crystal & symmetry & system & method & remark & result \\
\hline
Co5Si2B & I4/mcm & - & r2SCAN meta-GGA & - & formation energy -0.29 eV/atom \\
cubic intermetallic ScPt$_{2}$Pb & Fm-3m & using the ScCo$_{2}$Pb cell parameters & SevenNet-l3i5 (machine-learned potential) & without LO-TO splitting & top zone-centre optical mode 202 cm^-1 \\
β-NaFeO2-type lithium thioindate & - & electrons & HSE06 + SOC & - & maximum power factor per unit relaxation time (PF/τ) at 300 K 2.3 ×10¹⁰ W/(m K² s); maximum power factor per unit relaxation time (PF/τ) at 600 K 6.2 ×10¹⁰ W/(m K² s); maximum power factor per unit relaxation time (PF/τ) at 900 K 11 ×10¹⁰ W/(m K² s) \\
tetragonal Ga$_{2}$SbAs & I-42d & Sb-on-Ga antisite & r2SCAN+rVV10 with HSE06 band edges & - & double donor level (+2/+1) above E$_{v}$ 0.36 eV; double donor level (+2/+1) below E$_{c}$ 0.71 eV; donor level (+1/0) above E$_{v}$ 0.68 eV; donor level (+1/0) below E$_{c}$ 0.39 eV \\